DFT results

r2SCAN run on rhombohedral Ti2V3Fe (space group R-3m) (remark: metallic, and in good metals electrons carry most of the heat) finished: Pugh ratio (K/G) = 2.72, longitudinal wave velocity = 6.50 km s⁻¹, transverse speed of sound = 3.23 km s⁻¹, Debye sound velocity vD = 3.62 km s⁻¹, TD = 447 K, minimum lattice contribution to the thermal conductivity = 1.2 W/(m·K)
PBEsol+DMFT at 600 K with a fixed double counting run on Fe3Ir (space group P-6m2) finished: DMFT magnetic-ion character of the band-edge states (lesser of the two edge values, 0 if there is no gap or a broad band defines it) = 0.00 %
r2SCAN+U run on rhombohedral CoGaCr2O6 (space group R3) finished: me* = 2.90 m_0
HSE06 run on Cs2LiPdF6 (space group C2/m) finished: computed band gap Eg = 2.56 eV
r2SCAN+rVV10 run on hexagonal YGa2(0001) deposited on cubic Rb2Se(111) finished: shortest distance across the interface = 2.83 angstrom, interface dipole potential = 2.55 eV
GFN1-xTB (tight binding) run on tetragonal ordered In0.2Ga0.4Al0.4As (space group I-4m2), +1.5% [110] uniaxial strain (remark: without LO-TO splitting) finished: highest-frequency Γ mode without LO–TO splitting = 336 cm⁻¹
r2SCAN shifted to the HSE06 gap run on triclinic Cs3La(N3)6 (space group P-1) finished: refractive index at 589 nm at 48° to the c axis = 1.66, index of refraction at 30° to the a-axis for a wavelength of 589 nm = 1.87, refractive index at 589 nm at 42° to the c axis = 2.06
GFN1-xTB (tight binding) run on Al2B5N4As3 (space group Imm2) finished: density of states within about 0.4 eV of the Fermi energy = 0.134 states/eV per atom